Calculated properties

r2SCAN with HSE06 band edges gives a vanadium substitutional on Mg in MgTi2O2(PO4)2 [P21/c] (remark: further charges may be stable) a number of unpaired electrons per defect of charge +3 of 0.00, a number of unpaired electrons per defect of charge +2 of 1, a number of unpaired electrons per defect of charge +1 of 2 and a number of unpaired electrons per defect of charge 0 of 3.
r2SCAN with HSE06 band edges gives a S substitutional on N (SN) in Sr2NbN3 [C2/c] (crystallographic site 8f, atomic coordinates (0.17, 0.34, 0.37)) a number of unpaired electrons per defect of charge +1 of 0.00, a number of unpaired electrons per defect of charge 0 of 1 and a number of unpaired electrons per defect of charge -1 of 0.00.
r2SCAN with HSE06 band edges predicts that a Zr substitutional on La (ZrLa) in SrLa2O4 [Fd-3m] (remark: further charges may be stable) has a number of unpaired electrons per defect of charge +1 of 0.00 and a number of unpaired electrons per defect of charge 0 of 1.
r2SCAN with HSE06 band edges gives a Be-site vacancy (VBe) in ZnBeGe2N4 [I-4] (remark: further charges may be stable) a number of unpaired electrons per defect of charge -1 of 1 and a number of unpaired electrons per defect of charge -2 of 0.00.
r2SCAN with HSE06 band edges predicts that a Li substitutional on Mg (LiMg) in tetragonal Mg2TiO4 (4c site (0.25, 0.25, 0.38)) has a number of unpaired electrons per defect of charge +1 of 0.00, a number of unpaired electrons per defect of charge 0 of 1 and a number of unpaired electrons per defect of charge -1 of 0.00.
r2SCAN+rVV10 with HSE06 band edges predicts that a N substitutional on S (NS) in KCuS [Pnma] has a number of unpaired electrons per defect of charge +1 of 0.00, a number of unpaired electrons per defect of charge 0 of 1 and a number of unpaired electrons per defect of charge -1 of 0.00.
r2SCAN+rVV10 with HSE06 band edges gives a Mn substitutional on Ga (MnGa) in Ga4Sb3As [I-42m] a number of unpaired electrons per defect of charge 0 of 4 and a number of unpaired electrons per defect of charge -1 of 5.
r2SCAN with HSE06 band edges gives an Y substitutional on Sr (YSr) in Sr(OH)2 [Pnma] a number of unpaired electrons per defect of charge +1 of 0.00, a number of unpaired electrons per defect of charge 0 of 1 and a number of unpaired electrons per defect of charge -1 of 0.00.